First-principles data

With DFT (r2SCAN), we obtain for RhPdGe₂ (rhodium palladium germanide) (P2₁/m, no. 11) a unit-cell volume (Z = 2) of 124.9 Å³. With SevenNet-l3i5 (machine-learned potential), we obtain for O₇Sc₂SiTi (Cm, no. 8) a unit-cell volume (22 atoms) of 277.4 Å³ and a volume per atom of 12.61 Å³. With DFT-PBE, we obtain for Sr3SnS (Pnma) a volume of the unit cell (20 atoms) of 684.4 Å³. Calculations on TiNH (F-43m) with HSE03 yield a cell volume V (12 atoms) of 99.77 Å³. With r2SCAN+U+rVV10, we obtain for Ga₂VO₄ (gallium vanadium oxide) (Imma, no. 74) a unit cell volume (28 atoms) of 290.1 Å³ and a volume per atom of 10.36 Å³. Calculations on Ti₃N (titanium nitride) (Cmmm, no. 65) with MACE-MPA-0 (machine-learned potential) yield a unit cell volume (Z = 2) of 110.3 Å³. Calculations on Li₃GaI₆ (lithium gallium iodide) (C2/m, no. 12) with r2SCAN+rVV10 yield a unit cell volume (Z = 4) of 1481 Å³ and a volume per atom of 37.03 Å³. Calculations on pseudo-hollandite Cr₅Se₈Tl with PBE+U yield a cell volume V (Z = 2) of 637.0 Å³ and a volume per atom of 22.75 Å³.